TmH3 (P-3c1) by DFT-r2SCAN → conventional cell volume (24 atoms) 212.9 Å³
L12 GeMn3 by r2SCAN+rVV10 → unit cell volume (4 atoms) 53.42 Å³
I2La2Te (R-3m, rhombohedral) by r2SCAN+rVV10 → unit cell volume (hexagonal axes, 15 atoms) 578.5 Å³, volume per atom 38.57 Å³
tetragonal Fe2As (P4/nmm) by PET-OMat-S (machine-learned potential) → unit cell volume (6 atoms) 80.20 Å³
Ba2LaO11V3 (P21/c, monoclinic) by DFT-r2SCAN → volume of the conventional unit cell 1071 Å³, number of formula units Z 4, volume per atom 15.75 Å³
C4MoNbW2 (Cmm2, orthorhombic) by DFT-HSE06 → unit cell volume 168.0 Å³, number of atoms in the cell 16
Co3AgCu3 (R3m) by DFT-PBEsol → unit cell volume (hexagonal axes, 21 atoms) 247.5 Å³
CZn2Zr2 (R-3m, rhombohedral) by DFT-r2SCAN → unit-cell volume (hexagonal axes) 248.2 Å³, number of formula units Z 3
yttrium indium oxide (Pnma, orthorhombic) by DFT-HSE06 → volume of the conventional unit cell 257.6 Å³, number of atoms in the cell 20
Ag3In2O12P3 (C2/c, monoclinic) by DFT-r2SCAN → unit cell volume (Z = 4) 987.2 Å³
tantalum metal (Im-3m, cubic) by PET-MAD-S 1.6 (machine-learned potential) → volume of the conventional unit cell (2 atoms) 36.25 Å³
strontiofluorite (strontium fluoride) by optB88-vdW → volume of the conventional unit cell (12 atoms) 198.4 Å³
BeBi2Si (I-42d, tetragonal) by DFT-HSE06 → cell volume V (16 atoms) 430.3 Å³
ScSb (P63/mmc) by DFT-PBE → cell volume V (4 atoms) 126.9 Å³
AsB4P3 (Amm2, orthorhombic) by revTPSS → cell volume (Z = 2) 194.0 Å³
SnSi3 (P1) by DFT-PBEsol → unit cell volume 247.6 Å³, number of atoms in the cell 12, volume per atom 20.63 Å³
GaS2Sb3Se2Te2 (Cm, monoclinic) by r2SCAN+D3(BJ) → cell volume 542.9 Å³, number of formula units Z 2
parkerite-type Bi2Rh3S2 by DFT-r2SCAN → unit cell volume (Z = 4) 562.2 Å³
AgAsCuO3 (Pc, monoclinic) by DFT-PBEsol → conventional cell volume 296.5 Å³, number of formula units Z 4
Au2Co2Se5 (P2/m, monoclinic) by r2SCAN+rVV10 → conventional cell volume 379.8 Å³, number of formula units Z 2, volume per atom 21.10 Å³
IrRh3 (I4/mmm) by DFT-HSE06 → unit cell volume (Z = 2) 108.7 Å³
H6HfPb (C2/m, monoclinic) by PET-MAD-S 1.6 (machine-learned potential) → cell volume (Z = 2) 141.5 Å³, volume per atom 8.844 Å³
Cs4Li2InGaCl12 (I4/mmm) by DFT-PBEsol → volume of the unit cell (40 atoms) 1080 Å³
Cl2GeP2Zn2 (C2, monoclinic) by PBE+D3(BJ) → cell volume V (Z = 2) 311.4 Å³
PdAuAgSn2 (P3m1) by r2SCAN+SOC → conventional cell volume (5 atoms) 102.7 Å³
Cd7EuSe8Te8Zn8 (R3m, rhombohedral) by r2SCAN+rVV10 → unit cell volume (hexagonal axes, 96 atoms) 2772 Å³, volume per atom 28.87 Å³
KLi2BAs2 (I4/mmm) by r2SCAN+rVV10 → unit-cell volume (Z = 2) 264.5 Å³
KPtGa6 (P4/mmm) by DFT-PBEsol → volume of the conventional unit cell (Z = 1) 156.2 Å³, volume per atom 19.53 Å³
Ga5InP4Sb2 (P3m1) by PET-OMAD-S (machine-learned potential) → unit-cell volume 283.1 Å³, number of atoms in the cell 12
SnTi3 (Pm-3n, cubic) by DFT-r2SCAN → cell volume 146.3 Å³, number of atoms in the cell 8
C3Nb2Ta (P-3m1, trigonal) by MACE-MPA-0 (machine-learned potential) → unit cell volume 68.13 Å³, number of atoms in the cell 6
Ba3Te4O11 (P-1) by r2SCAN+rVV10 → unit cell volume (36 atoms) 650.9 Å³